Computed values

Ag substituting for Hg (AgHg) in Hg(NO3)(OH) (mercury(II) hydroxide nitrate) (#14) was studied in HSE, where its ε(+1/0) − E_v equals 0.47 eV, its E_c − ε(+1/0) equals 3.31 eV, its ε(0/−1) − E_v equals 1.97 eV and its E_c − ε(0/−1) equals 1.81 eV.

Within r²SCAN, Sc2HfZrO (#123) is found to have an unscreened Drude ħω_p of 2.54 eV, a smallest principal Drude plasma energy ħω_p of 2.43 eV, an energy of the lowest-lying plasmon of 7.46 eV, a plasmonic FOM (−Re ε/Im ε) at 633 nm of 0.22, a solar absorptivity of the opaque material of 41 % and a daylight transmittance of a 10 nm film of 27 %.

Within SevenNet-l3i5 (machine-learned potential), PdRu (#164) is found to have a K_0 of 219 GPa.

V2PdN (#160) was studied in r²SCAN, where its Fermi-level DOS projected onto V 3d orbitals (per eV per V atom) equals 0.88, its Fermi-level DOS projected onto Pd 4d orbitals (per eV per Pd atom) equals 0.38 and its Fermi-level DOS projected onto N 2p orbitals (per eV per N atom) equals 0.043.

Within r²SCAN+rVV10 shifted to the HSE06 gap, Na2Ca3CeSe6 (#12) is found to have a long-wavelength index of refraction of 2.39, an optical dielectric constant of 5.70, a 589 nm refractive index of 2.78, a long-wavelength Δn of 0.083, a Δn at 589 nm of 0.178 and a photon energy hν at the 1 per micron onset of direct absorption of 2.22 eV.

Ta3Al2N (#213) was studied in r²SCAN, where its enthalpy of formation equals -0.72 eV atom⁻¹.

Within PBEsol+DMFT, Au2CrO2 (#164) is found to have a largest lasting magnetic moment of any d shell in the paramagnetic regime of 2.834 μB and a largest instantaneous d-shell magnetic moment of 3.009 μB.

Within HSE, a (010)-oriented surface of Au4ZnGe (#70) (4.5 Å thick) is found to have a theoretical energy band gap of 0.00 eV.